{"formula": "3C-silicon carbide", "xc": "PBE0", "calculated band gap [eV]": 2.99, "experimental value": "band gap 2.36 eV (3C, approximate)"}
{"formula": "calcium orthostannate", "sg": "Pbam, #55", "case": "gap: HSE06, wavelength: 589, thickness: 500", "xc": "r2SCAN with independent particles and HSE06's gap, where absorption reaches 1 per μm", "remark": "by direct transitions alone, 0.18 eV above the indirect gap", "photon energy at which absorption reaches 1 per μm [eV]": 4.68}
{"formula": "Cd1 O3 Sr1 Zn1", "sg": "Cc, #9", "xc": "DFT (PBEsol)", "volume [Å³ per atom]": 15.6}
{"formula": "Ir4 Ta2 Ti1 W1", "sg": "P4/mmm, #123", "xc": "DFT (PBE)", "volume [Å³ per atom]": 15.6}
{"formula": "Hf2TaCo2Si3", "sg": "Cmcm", "xc": "DFT (PBE)", "energy of formation [eV per atom]": -0.79}
{"formula": "NdRhPdP2", "sg": "P4/nmm", "xc": "r2SCAN meta-GGA", "energy of formation [eV per atom]": -1.17}
{"formula": "mercurous sulfate", "sg": "C2, #5", "xc": "r2SCAN+rVV10", "density [g/cm³]": 6.87, "energy above competing phases [meV/atom]": 34, "cohesive energy [eV/atom]": 3.32}
{"formula": "ordered Pb3Ge2Te2.5S2.5", "sg": "Cm, #8", "xc": "DFT (PBE)", "density [g/cm³]": 6.85, "energy above competing phases [meV/atom]": 29, "cohesive energy [eV/atom]": 3.34}
{"formula": "ordered GaSe0.5S0.5", "sg": "P-3m1, #164", "case": "nanosheet, 2-layer slab", "xc": "PET-OMAD-S+D3(BJ) (machine-learned potential)", "cleavage energy [J/m²]": 0.43}
{"formula": "Al1 Co1 H2 O4", "sg": "Pmn2_1, #31", "xc": "r2SCAN+rVV10", "density [g/cm³]": 4.01, "energy above competing phases [meV/atom]": 21, "cohesive energy [eV/atom]": 5.00}
{"formula": "Ge1 La1 Ti1", "sg": "P4/nmm, #129", "xc": "r2SCAN meta-GGA", "density [g/cm³]": 6.02, "energy above competing phases [meV/atom]": 6, "cohesive energy [eV/atom]": 4.89, "states at Fermi level [per eV per atom]": 0.51}
{"formula": "2H-silver aluminate", "case": "pressurized to 8 GPa", "xc": "DFT (PBEsol)", "lowest optical phonon at the zone centre (negative if imaginary) [cm⁻¹]": 40.84, "mean lattice thermal conductivity at 300 K [W/(m K)]": 59.42, "lattice thermal conductivity across the c axis at 300 K [W/(m K)]": 65.48, "lattice thermal conductivity along the c axis at 300 K [W/(m K)]": 47.30, "mean lattice thermal conductivity at 300 K with a single isotope of each element [W/(m K)]": 60.22}
{"formula": "F6 Fe5 H3 O4", "sg": "P1, #1", "xc": "r2SCAN+U", "density [g/cm³]": 4.03, "energy above competing phases [meV/atom]": 45}
{"formula": "dithallium tritelluride", "sg": "C2/c, #15", "xc": "r2SCAN+rVV10", "remark": "without LO-TO splitting", "top optical phonon [cm⁻¹]": 147}
{"formula": "epsilon-vanadyl phosphate", "sg": "Cc, #9", "xc": "G0W0 from r2SCAN", "calculated least direct gap by G0W0 with spin-orbit coupling [eV]": 3.76, "calculated excess of the least direct gap over the band gap by G0W0 with spin-orbit coupling [eV]": 0.03}
{"formula": "ordered Ba0.5Ca0.5GeO3", "sg": "P4/mmm, #123", "xc": "MACE-MPA-0 (machine-learned potential)", "lowest optical phonon at the zone centre (negative if imaginary) [cm⁻¹]": 69.69}
{"formula": "Ge1 Sb2 Se1 Te3", "sg": "R3m, #160", "case": "uniaxial strain ε = +1.2% along [0001]", "xc": "DFT (PBEsol)", "mean transverse strain [%]": -0.339}
{"formula": "Re1 Se10 Sn2 Ti2", "case": "nanosheet", "xc": "r2SCAN meta-GGA", "calculated band gap [eV]": 0.00}
{"formula": "Ge3 Se1 Te2", "sg": "P3m1, #156", "xc": "r2SCAN meta-GGA", "density [g/cm³]": 5.77, "cohesive energy [eV/atom]": 3.18}
{"formula": "Ca2CuO3", "sg": "Immm", "case": "(001) surface, 12.0 Å film", "xc": "DFT (PBEsol)", "surface energy [J/m²]": 0.85}
{"formula": "Ga2SbP3", "sg": "I-4m2", "xc": "PET-OMat-S (machine-learned potential)", "volume [Å³ per atom]": 23.9}
{"formula": "Ba3SrTa2O9", "sg": "P-3m1", "xc": "r2SCAN meta-GGA", "density [g/cm³]": 7.16, "energy above competing phases [meV/atom]": -31, "cohesive energy [eV/atom]": 6.57}
{"formula": "Co8 Mo1 Nb1 Ta2", "sg": "P3m1, #156", "case": "uniaxial strain ε = -0.8% along [0001]", "xc": "DFT (PBEsol)", "net moment [μB per atom]": 0.43}
{"formula": "brucite MgH2O2", "case": "pressurized to 1.5 GPa", "xc": "GW (G0W0 from PBE)", "calculated band gap [eV]": 7.76}
{"formula": "B14 Cl18 Lu6 O21", "sg": "P1, #1", "xc": "r2SCAN+rVV10", "net moment [μB per atom]": 0.00}
{"formula": "Bi2 Ca1 Mg2", "sg": "P-3m1, #164", "xc": "DFT (PBEsol)", "mean electron mass [electron masses]": 0.04}
{"formula": "fluorite-type PtGa2", "xc": "r2SCAN meta-GGA", "energy of formation [eV per atom]": -0.63}
{"formula": "Mn3O4(OH)4", "sg": "P1", "xc": "r2SCAN+rVV10", "density [g/cm³]": 4.34, "energy above competing phases [meV/atom]": 63, "cohesive energy [eV/atom]": 4.44}
{"formula": "Au1 Cu1 In1", "sg": "F-43m, #216", "xc": "r2SCAN meta-GGA", "energy of formation [eV per atom]": -0.04}
{"formula": "Be2 N2 Ti1", "sg": "P-3m1, #164", "xc": "r2SCAN+rVV10", "density [g/cm³]": 4.13, "cohesive energy [eV/atom]": 5.74, "states at Fermi level [per eV per atom]": 0.214}
{"formula": "ordered Ta0.5Nb0.5SeCl", "sg": "Pmn2_1, #31", "xc": "optB86b-vdW", "volume [Å³ per atom]": 20.9}
{"formula": "Ba2CuGe2O7", "sg": "P-421m", "xc": "r2SCAN meta-GGA", "density [g/cm³]": 5.03, "energy above competing phases [meV/atom]": 27, "cohesive energy [eV/atom]": 5.15}